crystal, symmetry, method, result
Cr(NH3)2HP2O7·3H2O, P-1, r2SCAN+U+rVV10 shifted to the HSE06 gap, n(0) 1.57; optical dielectric constant 2.45; RI at 589 nm 1.58; Δn (long-wavelength limit) 0.018; birefringence at 589 nm 0.020; Abbe no. 68
C14H13ClN2PdS, P-1, r2SCAN+rVV10 shifted to the HSE06 gap, n(0) 2.09; optical dielectric constant 4.36; RI at 589 nm 2.40; Δn (long-wavelength limit) 0.783; birefringence at 589 nm 1.298; direct-transition absorption onset at α = 1 × 10⁴ cm⁻¹ 2.35 eV
CrRb₂CsF₆, #2, r2SCAN+U shifted to the HSE06 gap, n(0) 1.47; optical dielectric constant 2.15; RI at 589 nm 1.48; Δn (long-wavelength limit) 0.002; birefringence at 589 nm 0.003; Abbe no. 82
Rb₂P₂S₆, #71, r2SCAN+rVV10 shifted to the HSE06 gap, n(0) 2.07; optical dielectric constant 4.29; RI at 589 nm 2.16; Δn (long-wavelength limit) 0.199; birefringence at 589 nm 0.244; Abbe no. 14
Sn₇Ba₆S₂₀, #15, r2SCAN+rVV10 shifted to the HSE06 gap, n(0) 2.35; optical dielectric constant 5.53; RI at 589 nm 2.50; Δn (long-wavelength limit) 0.052; birefringence at 589 nm 0.073; direct-transition absorption onset at α = 1 × 10⁴ cm⁻¹ 2.64 eV
Pb₃SI₃Br, #11, r2SCAN shifted to the HSE06 gap + SOC, n(0) 2.69; optical dielectric constant 7.21; RI at 589 nm 3.05; Δn (long-wavelength limit) 0.126; birefringence at 589 nm 0.199; direct-transition absorption onset at α = 1 × 10⁴ cm⁻¹ 2.36 eV
BaBi2CoO2(PO4)2, P21/c, r2SCAN+U shifted to the HSE06 gap, n(0) 1.94; optical dielectric constant 3.77; RI at 589 nm 1.98; Δn (long-wavelength limit) 0.061; birefringence at 589 nm 0.070; Abbe no. 33
Hf₁₅BaO₃₁, #1, r2SCAN shifted to the HSE06 gap, n(0) 2.07; optical dielectric constant 4.27; RI at 589 nm 2.10; Δn (long-wavelength limit) 0.052; birefringence at 589 nm 0.056; Abbe no. 45
Fe₄Mn₅O₁₂, #2, r2SCAN+U shifted to the HSE06 gap, n(0) 2.31; optical dielectric constant 5.35; RI at 589 nm 2.78; Δn (long-wavelength limit) 0.183; birefringence at 589 nm 0.150; direct-transition absorption onset at α = 1 × 10⁴ cm⁻¹ 2.02 eV
KBiIn2Cl6, R3, r2SCAN+rVV10 shifted to the HSE06 gap, n(0) 1.99; optical dielectric constant 3.97; RI at 589 nm 2.07; Δn (long-wavelength limit) 0.013; birefringence at 589 nm 0.011; Abbe no. 17
MgSr₃Ge₂, #72, r2SCAN shifted to the HSE06 gap, n(0) 3.72; optical dielectric constant 13.8; RI at 589 nm 4.12; Δn (long-wavelength limit) 0.193; birefringence at 589 nm 0.139; direct-transition absorption onset at α = 1 × 10⁴ cm⁻¹ 1.11 eV
Rb6SrCl8, Fm-3m, r2SCAN+rVV10 shifted to the HSE06 gap, n(0) 1.52; optical dielectric constant 2.32; RI at 589 nm 1.54; Abbe no. 50; direct-transition absorption onset at α = 1 × 10⁴ cm⁻¹ 6.45 eV; calculated onset–gap separation (E_onset − E_gap) 0.01 eV